Calculated properties

SevenNet-l3i5 (machine-learned potential) run on Cd2SnSiSb4 (I-4, #82) finished: volume of the unit cell = 544.4 Å³, number of formula units Z = 2, volume per atom = 34.03 Å³
r2SCAN+D3(BJ) run on Pt3S3Te2Se (Cm, #8) finished: conventional cell volume (Z = 2) = 386.5 Å³, volume per atom = 21.47 Å³
DFT (LDA) run on BaSrTi2O6 (I4mm, #107) (remark: doubtful) finished: volume of the conventional unit cell = 238.4 Å³, number of atoms in the cell = 20
DFT (r2SCAN) run on Ti2Rh (I4/mmm, #139) finished: conventional cell volume = 91.45 Å³, number of atoms in the cell = 6, volume per atom = 15.24 Å³
DFT (PBEsol) run on BaCuIn (C2/m, #12) finished: unit cell volume = 320.5 Å³, number of atoms in the cell = 12
DFT (r2SCAN) run on YCo2B2C (I4/mmm, #139) finished: volume of the unit cell = 128.8 Å³, number of formula units Z = 2
r2SCAN+rVV10 run on Cs2AuTaS4 (Fddd, #70) finished: volume of the unit cell = 2003 Å³, number of formula units Z = 8
hybrid DFT (HSE06) run on In4SnS4 (Pa-3, #205) finished: cell volume V = 1992 Å³, number of formula units Z = 8